First-principles data

scheelite lanthanum orthoniobate, Zr_La by r2SCAN with HSE06 band edges (remark: further charges may be stable) => zero phonon line (hole capture at charge 0) 4.63 eV, relaxation energy (hole capture at charge 0) 0.89 eV, mean phonon energy (hole capture at charge 0) 78 meV, lower bound on the Huang Rhys factor (hole capture at charge 0) 11.3, classical barrier to nonradiative capture (hole capture at charge 0) 3.96 eV, emission peak if radiative (hole capture at charge 0) 3.75 eV
Al3V2Ti (space group Cmmm) by r2SCAN => states at the Fermi level per eV per atom of its element (Ti 3d) 0.65, states at the Fermi level per eV per atom of its element (V 3d) 0.73, states at the Fermi level per eV per atom of its element (Al 3p) 0.17
beta-gallium sesquioxide, (V_Ga + S_O) complex by HSE06 (remark: S_O–v_Ga can rearrange into a lower defect; shallow levels aren't counted) => lowest stable charge -3 e
Al4Ir3Fe (space group I4/mmm) by r2SCAN => mean interband ε2 from 800 to 2500 nm 8.9
Ba2HfSe4 (space group I4/mmm) by PBEsol (remark: doubtful) => mean electron effective mass 0.19 m_e
GaIr2CaP (space group P4/nmm) by r2SCAN => nearest neighbours (Ir–P) 2.29 Å, nearest neighbours (Ir–Ga) 2.55 Å, nearest neighbours (Ca–Ir) 3.03 Å
Sc2Y2O (space group P4/mmm) by r2SCAN => electrons per atom (filled shells, Y 4d) 2.2, band centre from the Fermi level (filled shells, Y 4d) -1.09 eV, electrons per atom (filled shells, Sc 3d) 1.6, band centre from the Fermi level (filled shells, Sc 3d) -1.00 eV, electrons per atom (filled shells, O 2p) 4.9, band centre from the Fermi level (filled shells, O 2p) -5.77 eV
Gd2NaTe3 (space group Immm) by HSE06 => free path beyond which half of the heat is carried at 300 K by the Boltzmann equation in HSE06 65.4 nm, share of the heat-carrying phonons' scattering that is by four-phonon collisions at 300 K by the Boltzmann equation in HSE06 16.0 %